FeCo₄Pt [F4̄3m]; TM; volume: 12 Å³/atom
Ta₄InC₂As [P6̄m2]; r²SCAN; states at the Fermi level per eV per atom of its element (Ta 5d): 0.63; states at the Fermi level per eV per atom of its element (In 5s): 0.026; states at the Fermi level per eV per atom of its element (In 5p): 0.16; states at the Fermi level per eV per atom of its element (C 2p): 0.076; states at the Fermi level per eV per atom of its element (As 4s): 0.022; states at the Fermi level per eV per atom of its element (As 4p): 0.12
NiIn₂SnBi [P3m1]; PBEsol; lowest optical phonon at the zone centre (negative if imaginary): 58.87 cm⁻¹
C₂₀H₄₀Ag₂N₂O₆S₈ [P1̄]; r2SCAN + spin-orbit coupling; valence spin splitting: 0.00 meV; valence spin splitting coefficient α: 0.00 eV Å; conduction spin splitting: 0.00 meV; conduction spin splitting coefficient α: 0.00 eV Å
Ti₆Sn₂ON [C2/m]; r²SCAN; mean Bader basin volume (Ti): 11.6 Å³; mean Bader basin volume (Sn): 27.8 Å³; mean Bader basin volume (O): 10.7 Å³; mean Bader basin volume (N): 11.8 Å³
La5Sn2N2 [P4/mmm]; r2SCAN+rVV10; volume: 28 Å³/atom
AuInTe₂ [I4̄2m]; r2SCAN+rVV10 and r2SCAN; largest longitudinal e: 0.01 C/m²; size of hydrostatic d: 0.0 pC/N; largest thickness coupling k2: 0.0 %; largest shear thickness coupling k2: 0.0 %; largest clamped film e31f: 0.02 C/m²; largest harvesting figure: 0.01 GPa
Sn3O4 [Pbam]; r²SCAN; calculated least direct gap slope with log volume: 5.88 eV
Sr₈Ca [I4/mmm]; r²SCAN; nearest neighbours (Sr–Sr): 4.22 Å; nearest neighbours (Sr–Ca): 4.24 Å
Y₂ZrInC [P4/mmm]; r²SCAN; daylight through a 10 nm film: 18 %; width of hyperbolic range: 0.00 eV; mean interband ε2 from 800 to 2500 nm: 6.5
Ga1.5Sc0.5O3 [C2/m], random alloy; r²SCAN; volume: 11 Å³/atom
Hf₅Ru₄Ag [P4/mmm]; r²SCAN; electrons per atom (filled shells, Hf 5d): 2.9; band centre from the Fermi level (filled shells, Hf 5d): -2.91 eV; electrons per atom (filled shells, Ru 4d): 7.4; band centre from the Fermi level (filled shells, Ru 4d): -2.91 eV; electrons per atom (filled shells, Ag 4d): 9.7; band centre from the Fermi level (filled shells, Ag 4d): -5.55 eV
Ag₆Au₅ [C2/m]; r²SCAN; formation energy: 0.0 eV/atom
Ga₂AlAs₃ [I4̄m2], +1% (001) biaxial strain; r²SCAN; energy relative to the unstrained cell: 1.621 meV/atom; mean in-plane stress, positive in tension: 1.191 GPa
rhombohedral MoB2-structured MoB₂(101̄4) covered by TiAl(101); r2SCAN+rVV10; spacing: 1.83 Å
CaAl₂P₂ [P6₃/mmc]; r²SCAN; formation energy: -0.9 eV/atom
Rb₂Si₄O₉ [P6₃/m], p-type conduction; HSE06 + spin-orbit coupling; Seebeck coefficient at 900 K (doping 1e+18 per cm³): 802 μV/K; Seebeck coefficient at 900 K (doping 1e+19 per cm³): 603 μV/K; Seebeck coefficient at 900 K (doping 1e+20 per cm³): 405 μV/K; Seebeck coefficient at 900 K (doping 1e+21 per cm³): 207 μV/K
LiPaUO₆ [P321]; DD-r2SCANH with spin-orbit coupling; calculated band gap: 3.4 eV
Sr₄BiNTe [I4mm], at T = 300 K; r2SCAN+rVV10; frequency below which heat is carried (50%): 40 cm-1; frequency below which heat is carried (90%): 193 cm-1
Pmn21 Ag3AsS4(010) on P21/c La2SiO5(10-1); r2SCAN+rVV10; work of separation: 0.44 J/m²; shortest distance across: 2.26 Å; interface dipole: 0.63 eV
PdZn₃ [P6₃/mmc]; PBEsol; formation energy: -0.3 eV/atom
TiCoSi(101) slab [Pnma], outermost layer Si, subsurface Ti; r²SCAN; surface energy: 2.3 J/m2
Ta₂CrCu [P4/mmm]; vdW-DF; calculated band gap: 0.0 eV
La₈Te [P6̄2m]; r²SCAN; mean Bader charge (La): 0.19 e; mean Bader charge (Te): -1.48 e